Computed values

According to r²SCAN, Al1 Au1 Ga1 in #166 has a mass density of 8.88 g/cm3, a cohesion energy of 3.62 eV atom⁻¹ and a density of states at the Fermi energy of 0.281 per eV per atom.